Simulation summary

- calcium nickel arsenide (Ca3Ni2As3) (Cmcm): r2SCAN meta-GGA states at the Fermi level 0.46 per eV per atom
- Cd3GeI8 (R-3m), +1% biaxial strain in the (0001) plane: r2SCAN+rVV10 lowest optical phonon at the zone centre (negative if imaginary) 37.28 cm⁻¹
- CoPSe (P2_1/c): r2SCAN shifted to the HSE06 gap refractive index at long wavelengths 3.99, electronic permittivity 15.9, refractive index at 589 nm 5.11, birefringence at long wavelengths 0.229, birefringence at 589 nm 0.493, onset of direct absorption at 1 per μm 1.58 eV
- cobalt protactinium rhenium oxide (Co2PaReO8) (Cmmm): r2SCAN+U largest spin moment within a sphere 2.59 μB
- C24H22CuN4O4 (P-1): r2SCAN+rVV10 electrons per atom (filled shells, N 2p) 3.2, band centre from the valence band top (filled shells, N 2p) -4.89 eV, electrons per atom (filled shells, H 1s) 0.7, band centre from the valence band top (filled shells, H 1s) -5.81 eV, electrons per atom (filled shells, Cu 3d) 9.2, band centre from the valence band top (filled shells, Cu 3d) -2.53 eV
- AgHg2PO4 (Pbam): r2SCAN meta-GGA shear modulus 26.0 GPa, Young's modulus 69.4 GPa, Poisson ratio 0.34, density 8.02 g/cm³, hydrostatic bulk modulus 62.3 GPa, universal anisotropy index 1.3
- lead holmium tin sulfide (Pb3Ho2Sn3S12) (Pmc2_1): r2SCAN meta-GGA hole mass (along c) 0.84 m_e, hole mass (along a) 0.97 m_e, hole mass (along b) 14 m_e
- intermetallic BaSr4InAl5 (P-6m2): r2SCAN meta-GGA mean Bader basin volume (Ba) 31.7 Å³, mean Bader basin volume (Sr) 23.1 Å³, mean Bader basin volume (In) 60.0 Å³, mean Bader basin volume (Al) 29.6 Å³